YCo6Sn6 (space group P6/mmm)
functional: r2SCAN
mean interband ε2 from 800 to 2500 nm: 29

La2Ga3Ge2 (space group C2/m, #12)
functional: r2SCAN
mean interband ε2 from 800 to 2500 nm: 27